Calculated properties

r2SCAN+rVV10 run on W2Fe2GaSb (I-42d) finished: net moment = 0.00 μB/formula unit
rev-vdW-DF2 run on CrFe3Tl2Se4 (P-4m2) (remark: another spin order may be lower) finished: net moment = 2.98 μB/formula unit
DFT (PBEsol) run on ThCr2Si2-type BaRh2As2 finished: net moment = 0.00 μB/formula unit
r2SCAN+rVV10 run on La3GaO6 (Cmc21) finished: net moment = 0.00 μB/formula unit
r2SCAN+U run on AlTi2VO6 (P1) finished: net moment = 0.00 μB/formula unit
r2SCAN meta-GGA run on Cu3RuO6 (R-3) finished: net moment = 1.0 μB/formula unit
DFT (PBEsol) run on FeWSi2 (Amm2) (remark: another spin order may be lower) finished: net moment = 0.89 μB/formula unit
r2SCAN meta-GGA run on RhGa3 (P42/mnm) finished: net moment = 0.00 μB/formula unit
DFT (PBE) run on MnFeCo2 (P4/mmm) finished: net moment = 8.98 μB/formula unit
r2SCAN meta-GGA run on Sr4Sb6O19 (Pn-3) finished: net moment = 0.00 μB/formula unit
r2SCAN meta-GGA run on AgMgGaTe3 (C2221) finished: net moment = 0.00 μB/formula unit
DFT-LDA run on Co3PdFe (Cmcm) (remark: another spin order may be lower) finished: net moment = 7.61 μB/formula unit
HSE06+D3 run on Bi2TeS2 (R3m) finished: net moment = 0.00 μB/formula unit
r2SCAN meta-GGA run on Ca5CAs2 (P-62m) finished: net moment = 0.2 μB/formula unit
HSE03 run on Eu3In2O5F2 (I4/mmm) (remark: another spin order may be lower) finished: net moment = 21.00 μB/formula unit
r2SCAN meta-GGA run on KLuHgTe3 (R-3m) finished: net moment = 0.00 μB/formula unit